We ran r2SCAN+U+rVV10 on TiK3Cl6 (P21/c) and found that its electron effective mass m_e* along the c direction is 6.6 m₀ and its effective electron mass in the b direction is 15 m₀. When SnPtSe (Pca21) is calculated with r²SCAN, the electron effective mass m_e* along the c direction is 0.14 m₀, the electron m* (∥ a) is 0.18 m₀ and the effective electron mass in the b direction is 0.24 m₀. We ran r²SCAN on AmLi2F6 (P-31m) and found that its effective mass of electrons in the (001) plane is 31 m₀ and its electron effective mass m_e* along the c direction is 15 m₀. We ran r2SCAN+rVV10 on C7H8N2O2 (P-1) and found that its electron m* (∥ a) is 2.9 m₀ and its electron mass 7° off the [111] direction is 12 m₀. We ran r2SCAN+U+rVV10 on KNa2MnCl6 (P1) and found that its electron mass 27° off the [10−1] direction is 9.2 m₀ and its electron mass 9° off the [011] direction is 16 m₀. When V2CaO4 (P21/m) is calculated with r2SCAN+U, the electron m* at 5° relative to the c axis is 2.4 m₀ and the effective mass of conduction electrons along a direction inclined 5° to the reciprocal lattice vector a* is 24 m₀. When CuCrO4 (Imma) is calculated with r2SCAN+rVV10, the electron m* (∥ a) is 1.8 m₀. When double perovskite BiSmSr2O6 is calculated with r²SCAN, the electron effective mass at 11° from the normal to the ab plane is 0.53 m₀, the effective electron mass in the b direction is 0.55 m₀ and the effective mass m_n* for electrons 11° away from the a axis is 0.67 m₀.